Q: What does r²SCAN give for PdPt5Ti4 in P4/mmm?
A: The heat of formation is -0.84 eV per atom.

Q: What does r²SCAN give for AsCu3S2Se2 in C2?
A: The Cu 3d contribution to N(EF) in states per eV per Cu atom is 0.13, the As 4s contribution to N(EF) in states per eV per As atom is 0.069, the As 4p contribution to N(EF) in states per eV per As atom is 0.010, the Se 4p contribution to N(EF) in states per eV per Se atom is 0.17 and the S 3p contribution to N(EF) in states per eV per S atom is 0.15.

Task: estimate the r2SCAN + SOC result for Ag3MoO3F3 in R3.
Answer: r²SCAN bandgap including SOC 2.05 eV

Task: estimate the LDA result for GeSi4Sn in Imm2.
Answer: heat of formation 0.09 eV per atom

Q: What does AM05+SOC give for AlCuMoNi in F-43m (in the unit cell of TiNiCuAl)?
A: The magnetic moment is 0.13 Bohr magnetons per atom.

Q: What does HSE give for KYVBr6 in P-31c?
A: The size of the largest magnetic moment inside any vanadium atomic sphere is 2.60 μB.

Task: estimate the r2SCAN+rVV10 result for a film of Pt(111) on FeSn2(110).
Answer: interfacial work of separation 2.90 J/m2, closest atomic contact across the interface 2.61 Å and contact potential difference Φ(Pt) − Φ(FeSn2) 1.30 eV

Q: What does r²SCAN give for Pb2S3SeSn2 in R-3m?
A: The unit-cell edge length a is 4.204 Å, the c lattice constant is 41.19 Å, the mass density is 6.534 g/cc and the average distance from each atom to its closest neighbor is 2.953 Å.

Q: What does r2SCAN+rVV10 give for Fr2H3K in Immm?
A: The effective mass of holes in the c direction is 0.63 m_e, the hole effective mass along the b axis is 0.86 m_e and the hole effective mass along the a axis is 1.4 m_e.

Q: What does r²SCAN give for CoLaMnP2 in I-4m2?
A: The nearest-neighbour Co–P distance is 2.29 Å, the nearest-neighbour Mn–P distance is 2.29 Å and the nearest-neighbour La–P distance is 3.16 Å.

Q: What does r2SCAN+rVV10 give for vacancy-ordered double perovskite Cs2PdBr6 in Fm-3m?
A: The calculated minimum vertical gap between the valence and conduction bands is 0.77 eV.

Task: estimate the r²SCAN result for NpCo2Si2 in I4/mmm.
Answer: largest atom-resolved magnetic moment 3.50 μB, spontaneous magnetization 0.00 T, magnitude of the spin polarisation of the Fermi-level density of states 0.00 % and energy advantage of parallel spin alignment over the best alternative arrangement -15 meV per magnetic atom

Task: estimate the r2SCAN+U result for F5K2V in Immm.
Answer: nearest-neighbour V–F distance 1.92 Å and nearest-neighbour K–F distance 2.63 Å

Task: estimate the r²SCAN result for CdO6Ra2Ru in Fm-3m.
Answer: average volume per atom 14.8 Å^3/atom

Q: What does r²SCAN give for Pt2SnSr5 in I4/mcm?
A: The ⟨q_Bader⟩(Sr) is 1.24 e, the ⟨q_Bader⟩(Pt) is -1.88 e and the ⟨q_Bader⟩(Sn) is -2.46 e.

Q: What does r²SCAN give for Li3CmAs2 in P-3m1?
A: The ⟨q_Bader⟩(Li) is 0.86 e, the average QTAIM charge on Cm is 1.58 e and the ⟨q_Bader⟩(As) is -2.07 e.

Q: What does r2SCAN with HSE06 band edges give for an interstitial H atom in C-type dysprosium(III) oxide (remark: 4f levels left out)?
A: The (-1/+1) charge transition level above the VBM is 3.32 eV and the (-1/+1) charge transition level below the CBM is 2.16 eV.

Q: What does PBEsol+DMFT give for Fe6PtPd in Fm-3m?
A: The maximum long-time d-shell magnetic moment in the paramagnetic phase is 2.041 μB and the maximum instantaneous local moment of a d shell is 2.514 μB.

Task: estimate the r²SCAN result for CrO12W3 in P1.
Answer: single-crystal elastic constant C11 84.1 GPa, single-crystal elastic constant C12 7.1 GPa, single-crystal elastic constant C13 6.0 GPa, single-crystal elastic constant C22 119 GPa, single-crystal elastic constant C23 49.1 GPa and single-crystal elastic constant C33 136 GPa

Q: What does HSE06 + SOC give for electrons in PbUO4 in Pbcm?
A: The Seebeck coefficient at 300 K and a carrier concentration of 1e+18 cm⁻³ is -679 μV/K, the Seebeck coefficient at 300 K and a carrier concentration of 1e+19 cm⁻³ is -481 μV/K, the Seebeck coefficient at 300 K and a carrier concentration of 1e+20 cm⁻³ is -287 μV/K and the Seebeck coefficient at 300 K and a carrier concentration of 1e+21 cm⁻³ is -110 μV/K.

Task: estimate the GW (G₀W₀@r2SCAN) result for F2INaO2 in Cmcm.
Answer: calculated minimum vertical gap between the valence and conduction bands 7.72 eV, spectral weight of the quasiparticle peak at the VBM 0.78, Z(CBM) 0.83, calculated energy gap including spin-orbit interaction 7.55 eV and calculated SOC-corrected minimum direct gap 7.63 eV

Q: What does r2SCAN + SOC give for SrCd2Br6·8H2O in P2_12_12?
A: The r²SCAN bandgap including SOC is 3.64 eV.

Task: estimate the r²SCAN result for Ag3Sc3Se8Zr in R-3m.
Answer: dE_g/dP -44.7 meV/GPa, calculated V(dE_g/dV) 2.53 eV, calculated volume deformation potential of the minimum direct band gap 2.27 eV and hydrostatic bulk modulus 56.6 GPa

Task: estimate the r2SCAN + SOC result for AgFSeSr in P4/nmm.
Answer: Seebeck coefficient along a at zero doping and T = 900 K -368 μV/K and undoped thermopower at 900 K with ∇T along c -900 μV/K

Q: What does r2SCAN with HSE06 band edges give for S replacing N in C3In2N6 in R-3c (atomic chemical potentials pinned by the products of host decomposition) (remark: further charges may be stable)?
A: The formation energy (charge +1, Fermi level at VBM) is 0.36 eV and the formation energy (charge -1, Fermi level at VBM) is 6.12 eV.

Q: What does HSE06 + SOC give for n-type conduction in CuInMo2O8 in C2/c?
A: The Seebeck coefficient at 900 K and a carrier concentration of 1e+18 cm⁻³ is -601 μV/K, the Seebeck coefficient at 900 K and a carrier concentration of 1e+19 cm⁻³ is -543 μV/K, the Seebeck coefficient at 900 K and a carrier concentration of 1e+20 cm⁻³ is -347 μV/K and the Seebeck coefficient at 900 K and a carrier concentration of 1e+21 cm⁻³ is -154 μV/K.

Task: estimate the r²SCAN result for Al3H12LiRb2 in R-3m.
Answer: formation energy relative to the convex hull 1 meV per atom, cohesive energy Ec 2.59 eV per atom and mass density 2.17 g/cc

Q: What does r2SCAN+rVV10 give for C8H7Cl4N2O2 in P2_1/m?
A: The unscreened free-carrier plasma energy ħω_p is 1.12 eV, the lowest unscreened intraband plasma energy over electric-field directions is 0.06 eV, the ħω of the lowest plasmon is 1.09 eV, the interband transition threshold is 3.84 eV, the width Δ(ħω) of the transparency band above the plasmon is 2.75 eV and the opaque-surface solar absorptance α_sol is 85 %.

Task: estimate the HSE06 with r2SCAN's spin-orbit shift result for a bilayer with MgCl2 on top of MoSTe.
Answer: calculated Eg(MoSTe) 1.49 eV and calculated Eg(MgCl2) 7.44 eV

Task: estimate the r²SCAN result for Ga2GeRh2 in P-3m1.
Answer: main component Vzz of the EFG tensor at Rh -3.65 ×10²¹ V/m², EFG asymmetry parameter η at the Rh site 0.00, main component Vzz of the EFG tensor at Ga -6.64 ×10²¹ V/m², EFG asymmetry parameter η at the Ga site 0.00, magnitude of the Ga quadrupole coupling constant 27.4 MHz and highest nuclear quadrupole resonance frequency of gallium 13.7 MHz

Q: What does HSE give for Cu2TcI6 in R-3?
A: The calculated energy band gap is 1.15 eV.

Task: estimate the r2SCAN + SOC result for n-type conduction in AsOF3 (arsenic oxide trifluoride) in P1.
Answer: Seebeck coefficient at 900 K and a carrier concentration of 1e+18 cm⁻³ -607 μV/K, Seebeck coefficient at 900 K and a carrier concentration of 1e+19 cm⁻³ -410 μV/K, Seebeck coefficient at 900 K and a carrier concentration of 1e+20 cm⁻³ -220 μV/K and Seebeck coefficient at 900 K and a carrier concentration of 1e+21 cm⁻³ -79 μV/K